Computed values

Formula; Space group; Functional; Mass density [g cm⁻³]; Energy above the lowest-energy combination of other phases [meV per atom]; Atomisation energy per atom [eV per atom]; Fermi-level density of states [per eV per atom]
MgMn2Ni4Al; I41/amd, no. 141; r2SCAN; 6.61; 10; 4.15; 0.54